Calculated properties

[r2SCAN+rVV10] Br₆Mg₂Sn (#162): energy above hull = 35 meV/atom, cohesive energy = 3.16 eV/atom, density = 4.07 g/cm³, formation energy with spin-orbit coupling = -1.376 eV/atom
[HSE06] FePt₃ (#139): density of states within about 0.2 eV of the Fermi level = 0.575 states/eV per atom, spin polarisation near the Fermi level = -36.00 %, largest spin moment on one atom = 3.733 μB; vs observed: FePt3 (Cu3Au type, Pm-3m): ordered moment 3.3 μB (for Fe, 0 K, saturation moment)
[r2SCAN+rVV10] PdGe2Te4 (R-3m): band centre from the Fermi level (filled shells, Te 5s) = -11.78 eV, electrons per atom (filled shells, Te 5p) = 4.1, band centre from the Fermi level (filled shells, Te 5p) = -3.43 eV
[r²SCAN] Rb3NbF6 (P-1): computed band gap = 0.91 eV
[r²SCAN] Ga₅O₁₄SiY₃ (#143): electronic permittivity = 3.60, ionic permittivity = 20.4, refractive index = 1.90, birefringence = 0.028, reflectance below the gap = 0.096, electronic polarisability = 30.3 Å³ per formula unit
[r²SCAN] AuPt₂Zr₂ (#127): mean interband ε2 from 800 to 2500 nm = 35
[r²SCAN] Cs₄O₄Os (#87): quadrupole coupling size (O) = 1.22 MHz, highest NQR line (O) = 0.323 MHz
[r²SCAN] C₂Hf₂NTa (#186): net magnetic moment = 0.00 μB/atom